## CaOs2Si2 (I4/mmm), element: Ca
r²SCAN+rVV10 results
electric field gradient V_zz at the Ca site: -3.78 10²¹ V/m²
field-gradient asymmetry (V_xx − V_yy)/V_zz at the Ca nucleus: 0.00
calcium-43 nuclear quadrupole coupling constant: 3.73 MHz
highest ⁴³Ca NQR frequency: 0.80 MHz